Calculated properties

1. Rb₂TiF₄Cl₂ [C2/m]: GGA-PBEsol volume of the unit cell (Z = 2) 379.6 Å³
2. BaAg2PtAu [I4mm]: r²SCAN cell volume V 232.0 Å³, number of formula units Z 2
3. MoPt₃Zn₂ [P4/mmm]: HSE unit cell volume 87.12 Å³, number of atoms in the cell 6, volume per atom 14.52 Å³
4. Cs₂Ge₂Cl₃Br₃ [Cm]: DFT-LDA unit cell volume 591.3 Å³, number of formula units Z 2, volume per atom 29.56 Å³
5. Sr₃Cu₂In₃ [Cmcm]: r²SCAN unit-cell volume (Z = 4) 891.8 Å³
6. YCu2ScTe4 [Cmm2]: GGA-PBEsol cell volume (16 atoms) 405.9 Å³, volume per atom 25.37 Å³
7. Zn₅Se₃Te₂ [R3m]: GGA-PBEsol conventional cell volume (hexagonal axes) 736.4 Å³, number of atoms in the cell 30, volume per atom 24.55 Å³
8. Sc4Zr2Pd5Pt [C2/m]: GGA-PBEsol cell volume (24 atoms) 439.7 Å³, volume per atom 18.32 Å³
9. Pr3NdZr4O14 [R-3m]: r²SCAN cell volume (hexagonal axes) 931.9 Å³, number of formula units Z 3, volume per atom 14.12 Å³
10. cubic indium phosphide [F4̄3m]: PW91 unit-cell volume 210.4 Å³, number of atoms in the cell 8
11. NiOsSb₄ [P2₁/c]: r²SCAN unit-cell volume (12 atoms) 261.0 Å³, volume per atom 21.75 Å³
12. InGa₂Al₂Sb₅ [Cm]: PET-OMAD-S (machine-learned potential) conventional cell volume 597.8 Å³, number of atoms in the cell 20, volume per atom 29.89 Å³